Simulation summary

compound	symmetry	method	remark	result
TiWMoCo	Imm2	EAM (force field)	-	conventional cell volume 122.7 Å³; number of formula units Z 2
triniobium octabromide	R-3m	PBE+D3	-	volume of the conventional unit cell (hexagonal axes) 1666 Å³; number of atoms in the cell 66; volume per atom 25.24 Å³
antipolar orthorhombic hafnia	-	MACE-MPA-0 (machine-learned potential)	-	conventional cell volume (Z = 8) 268.6 Å³
AtCl3	Cmc21	PET-MAD-S 1.6+D3(BJ) (machine-learned potential)	doubtful: it relaxed to a cell whose proportions differ from the given one's by over 8%	unit cell volume (16 atoms) 489.7 Å³
Sn2Ge5Se7	C2/m	LDA	-	unit cell volume 630.7 Å³; number of formula units Z 2
Ca2Mg2AsTe2Cl	Imm2	HSE03	-	conventional cell volume (Z = 2) 437.7 Å³
graphite (carbon)	P63/mmc	rVV10	-	volume of the unit cell (4 atoms) 35.20 Å³
Na-Au-Zn compound Na2Au8Zn9	R-3m	r²SCAN	-	volume of the conventional unit cell (hexagonal axes, Z = 3) 970.7 Å³